{"compound": "hexagonal K3ZrIr2O9", "space_group": "P63/mmc", "system": "at 300 K", "method": "r2SCAN meta-GGA", "phonon frequency at 50% of cumulative κ_lat (grain size 100 nm) [cm-1]": 69, "phonon frequency at 90% of cumulative κ_lat (grain size 100 nm) [cm-1]": 209}